compound & symmetry & functional & result \\
\hline
orthorhombic Ti3B4 & Immm & r2SCAN meta-GGA & volume of the unit cell 135.5 Å³; number of atoms in the cell 14; volume per atom 9.680 Å³ \\
orthorhombic CaSmCoO4 & Cmc21 & PBE+U & volume of the unit cell 332.9 Å³; number of formula units Z 4 \\
monoclinic yttrium pyrogermanate & C2/m & r2SCAN+D3(BJ) & conventional cell volume (22 atoms) 307.7 Å³ \\
Lu2Te3 & C2/m & r2SCAN+D4 & unit-cell volume (Z = 10) 1655 Å³; volume per atom 33.10 Å³ \\
orthorhombic BaSnHf2O6 & Amm2 & AM05 & unit cell volume 285.3 Å³; number of formula units Z 2 \\
orthorhombic Er2PrMn12 & Immm & GGA-PBE & cell volume V 444.9 Å³; number of formula units Z 2 \\
Ti2Ag & I4/mmm & WC & cell volume V (Z = 2) 100.1 Å³ \\
hexagonal VNb2CN2 & P-6m2 & GGA-PBEsol & unit cell volume 60.69 Å³; number of formula units Z 1 \\